Crystal & Space group & Functional & Unit-cell volume [Å³] & Number of formula units Z & Volume per atom [Å³] \\
\hline
B1 Er1 Ni2 & Pnma & r2SCAN meta-GGA & 197.9 & 4 & 12.37 \\